Calculated properties

r²SCAN+SOC run on orthorhombic Ag₂GeHgS₂Se₂ (space group Fmm2) (remark: The undoped crystal's own electrons and holes change the coefficient by 10 μV/K or more up to 10¹⁸ per cm³ at 300 K, up to 10¹⁹ at 600 K and up to 10²⁰ at 900 K, and the second set's often at heavier doping and lower temperature too. Those values, of which some even have their sign reversed, hang on the gap, and on giving electrons and holes the same relaxation time. r2SCAN usually makes a gap too narrow. HSE06 gives these bands a gap of 0.82 eV) finished: undoped electrical conductivity over relaxation time at 300 K = 0.023 ×10¹⁸ per Ω m s, undoped electrical conductivity over relaxation time at 600 K = 0.53 ×10¹⁸ per Ω m s, undoped electrical conductivity over relaxation time at 900 K = 1.7 ×10¹⁸ per Ω m s
r²SCAN+U run on orthorhombic F₃FeK (space group Cmmm) finished: rigidity modulus = 25.6 GPa, elastic modulus = 69.3 GPa, Poisson's ratio ν = 0.35, ρ_calc = 3.61 g cm⁻³, bulk modulus −V(∂P/∂V) = 77.6 GPa, universal anisotropic index = 1.3
r²SCAN+rVV10 run on triclinic Br₈I₂KU (space group P1̄) finished: effective hole mass along a direction tilted 9° from the normal to the a–b plane = 5.5 mₑ, hole mass m_h at 21 degrees from [110] = 8.8 mₑ
r²SCAN+U run on gamma-CoO₆V₂ (space group P1̄), (110)-oriented surface, O termination above a half-occupied layer of O, O, V and V₂O₂, from the bulk band edges finished: surface ionisation energy = 8.11 eV